HSE06 with spin–orbit coupling gives Zn0.3125Cd0.6875Se/Zn0.0625Mg0.9375Se, (001) orientation, at the in-plane lattice constant of InP a conduction band offset E_c(second layer) − E_c(first layer) of 0.993 eV, a valence band offset E_v(first layer) − E_v(second layer) of 0.849 eV, a computed energy gap of the first layer of 1.56 eV and a computed energy gap of the second layer of 3.40 eV.
HSE06 with spin–orbit coupling predicts that GaAs0.6875P0.3125/Al0.75Ga0.25As, (110) orientation, at the in-plane lattice constant of GaAs has a conduction band offset E_c(second layer) − E_c(first layer) of 0.124 eV, a valence band offset E_v(first layer) − E_v(second layer) of 0.326 eV, a computed energy gap of the first layer of 1.50 eV and a computed energy gap of the second layer of 1.95 eV.
HSE06 with spin–orbit coupling gives Zn0.1875Mg0.8125S0.1875Se0.8125/ZnS0.3125Se0.125Te0.5625 on InP(001) a conduction band offset E_c(second layer) − E_c(first layer) of -0.027 eV, a valence band offset E_v(first layer) − E_v(second layer) of -1.331 eV, a computed energy gap of the first layer of 3.278 eV and a computed energy gap of the second layer of 1.919 eV.
HSE06 with spin–orbit coupling predicts that AlP/Al0.0625Ga0.9375As, (001) orientation, at the in-plane lattice constant of AlP has a conduction band offset E_c(second layer) − E_c(first layer) of 0.561 eV, a valence band offset E_v(first layer) − E_v(second layer) of -1.286 eV, a computed energy gap of the first layer of 2.250 eV and a computed energy gap of the second layer of 1.524 eV.
HSE06 with spin–orbit coupling predicts that In0.5Ga0.5As/In0.8125Al0.1875P on GaAs0.6875Sb0.3125(001) has a conduction band offset E_c(second layer) − E_c(first layer) of 0.503 eV, a valence band offset E_v(first layer) − E_v(second layer) of 0.609 eV, a computed energy gap of the first layer of 0.717 eV and a computed energy gap of the second layer of 1.830 eV.
HSE06 with spin–orbit coupling gives Ge/Si0.78125Ge0.21875, (110) orientation, at the in-plane lattice constant of Si0.125Ge0.875 a conduction band offset E_c(second layer) − E_c(first layer) of -0.315 eV, a valence band offset E_v(first layer) − E_v(second layer) of 0.515 eV, a computed energy gap of the first layer of 0.676 eV and a computed energy gap of the second layer of 0.875 eV.
HSE06 with spin–orbit coupling gives Si0.5625Ge0.4375/Ge, (110) orientation, at the in-plane lattice constant of Ge a conduction band offset E_c(second layer) − E_c(first layer) of 0.186 eV, a valence band offset E_v(first layer) − E_v(second layer) of -0.345 eV, a computed energy gap of the first layer of 0.875 eV and a computed energy gap of the second layer of 0.716 eV.
a dielectric-dependent hybrid with spin–orbit coupling predicts that β-Al1.5In0.5O3/β-Al0.5Ga1.5O3 on β-Al0.5Ga1.5O3(−201) has a conduction band offset E_c(second layer) − E_c(first layer) of -0.575 eV, a computed energy gap of the first layer of 6.102 eV and a computed energy gap of the second layer of 5.554 eV.
HSE06 with spin–orbit coupling gives ZnSe/Zn0.8125Cd0.1875S0.0625Se0.9375, (110) orientation, at the in-plane lattice constant of ZnSe a conduction band offset E_c(second layer) − E_c(first layer) of -0.157 eV, a valence band offset E_v(first layer) − E_v(second layer) of -0.0461 eV, a computed energy gap of the first layer of 2.32 eV and a computed energy gap of the second layer of 2.12 eV.
HSE06 with spin–orbit coupling gives Si0.34375Ge0.65625/Si, (001) orientation, at the in-plane lattice constant of Si0.5Ge0.5 a conduction band offset E_c(second layer) − E_c(first layer) of -0.548 eV, a valence band offset E_v(first layer) − E_v(second layer) of 0.429 eV, a computed energy gap of the first layer of 0.911 eV and a computed energy gap of the second layer of 0.793 eV.
HSE06 with spin–orbit coupling gives ZnS0.25Se0.75/Zn0.375Mg0.625S0.1875Se0.8125, (001) orientation, at the in-plane lattice constant of MgS a conduction band offset E_c(second layer) − E_c(first layer) of 0.171 eV, a valence band offset E_v(first layer) − E_v(second layer) of 0.484 eV, a computed energy gap of the first layer of 2.432 eV and a computed energy gap of the second layer of 3.086 eV.
HSE06 with spin–orbit coupling predicts that In0.375Al0.1875Ga0.4375As/GaAs0.1875Sb0.8125, (110) orientation, at the in-plane lattice constant of InP has a conduction band offset E_c(second layer) − E_c(first layer) of 0.522 eV, a valence band offset E_v(first layer) − E_v(second layer) of -0.779 eV, a computed energy gap of the first layer of 0.883 eV and a computed energy gap of the second layer of 0.625 eV.
HSE06 with spin–orbit coupling gives Zn0.3125Mg0.6875S/Ge, (110) orientation, at the in-plane lattice constant of GaAs (remark: this method failed a lab check: barrier for electrons) a conduction band offset E_c(second layer) − E_c(first layer) of -0.319 eV.
HSE06 with spin–orbit coupling gives In0.875Ga0.125As/In0.25Al0.75As0.75Sb0.25, (001) orientation, at the in-plane lattice constant of InP a conduction band offset E_c(second layer) − E_c(first layer) of 1.05 eV, a valence band offset E_v(first layer) − E_v(second layer) of 0.169 eV, a computed energy gap of the first layer of 0.369 eV and a computed energy gap of the second layer of 1.59 eV.
HSE06 with spin–orbit coupling gives GaAs0.0625P0.9375/In0.25Ga0.75P on GaAs0.0625P0.9375(001) a conduction band offset E_c(second layer) − E_c(first layer) of -0.055 eV, a valence band offset E_v(first layer) − E_v(second layer) of -0.075 eV, a computed energy gap of the first layer of 2.181 eV and a computed energy gap of the second layer of 2.050 eV.
HSE06 with spin–orbit coupling predicts that GaP0.3125Sb0.6875/Ge, (110) orientation, at the in-plane lattice constant of In0.25Ga0.75As (remark: this method failed a lab check: barrier for electrons) has a conduction band offset E_c(second layer) − E_c(first layer) of -0.349 eV.
HSE06 with spin–orbit coupling gives AlAs0.5625P0.4375/AlP, (001) orientation, at the in-plane lattice constant of In0.125Al0.875P a conduction band offset E_c(second layer) − E_c(first layer) of -0.148 eV, a valence band offset E_v(first layer) − E_v(second layer) of 0.356 eV, a computed energy gap of the first layer of 1.942 eV and a computed energy gap of the second layer of 2.150 eV.
a dielectric-dependent hybrid with spin–orbit coupling predicts that SrHf0.75Sn0.25O3/PbHf0.25Sn0.75O3, (001) orientation, at the in-plane lattice constant of BaZr0.75Sn0.25O3 (remark: this method failed a lab check: barrier for electrons) has a conduction band offset E_c(second layer) − E_c(first layer) of -1.927 eV.
HSE06 with spin–orbit coupling predicts that Zn0.125Cd0.5Mg0.375S0.4375Se0.5625/Hg0.125Zn0.3125Mg0.5625S0.125Se0.875, (001) orientation, at the in-plane lattice constant of InP has a conduction band offset E_c(second layer) − E_c(first layer) of 0.185 eV, a valence band offset E_v(first layer) − E_v(second layer) of -0.194 eV, a computed energy gap of the first layer of 2.431 eV and a computed energy gap of the second layer of 2.421 eV.
HSE06 with spin–orbit coupling gives GaAs0.875P0.125/In0.125Ga0.875As on GaAs(001) a conduction band offset E_c(second layer) − E_c(first layer) of -0.215 eV, a valence band offset E_v(first layer) − E_v(second layer) of -0.097 eV, a computed energy gap of the first layer of 1.401 eV and a computed energy gap of the second layer of 1.089 eV.
HSE06 with spin–orbit coupling gives In0.75Ga0.25As/In0.8125Ga0.1875As0.125P0.875, (001) orientation, at the in-plane lattice constant of InP a conduction band offset E_c(second layer) − E_c(first layer) of 0.416 eV, a valence band offset E_v(first layer) − E_v(second layer) of 0.395 eV, a computed energy gap of the first layer of 0.448 eV and a computed energy gap of the second layer of 1.259 eV.
a dielectric-dependent hybrid with spin–orbit coupling predicts that SrHfO3/LaLu0.75Y0.25O3 on BaSn0.75Ge0.25O3(001) (remark: this method failed a lab check: barrier for electrons) has a conduction band offset E_c(second layer) − E_c(first layer) of 0.988 eV.
HSE06 with spin–orbit coupling gives InAs/GaAs0.1875Sb0.8125 on GaSb(001) a conduction band offset E_c(second layer) − E_c(first layer) of 0.631 eV, a valence band offset E_v(first layer) − E_v(second layer) of -0.523 eV, a computed energy gap of the first layer of 0.263 eV and a computed energy gap of the second layer of 0.371 eV.
HSE06 with spin–orbit coupling predicts that GaAs0.9375P0.0625/In0.3125Al0.6875As0.125P0.875 on GaAs(001) has a conduction band offset E_c(second layer) − E_c(first layer) of -0.007 eV, a valence band offset E_v(first layer) − E_v(second layer) of 0.714 eV, a computed energy gap of the first layer of 1.354 eV and a computed energy gap of the second layer of 2.061 eV.